First-principles data

Compound  Space group  Method  Result
TiPtSi₂  Pmn2₁  DFT (PBE)  volume of the unit cell (8 atoms) 124.2 Å³
TaWTiN₃  Cm  DFT (PBE)  cell volume V (12 atoms) 123.4 Å³; volume per atom 10.28 Å³